Simulation summary

r2SCAN+U predicts that VBr3 (space group C2/m) (remark: the magnetic order is undecided) has a net magnetic moment of 2.0 μB per formula unit.
optB86b-vdW predicts that Te2Zr3 (space group I4/mmm, No. 139) has a net magnetic moment per f.u. of 0.00 μ_B.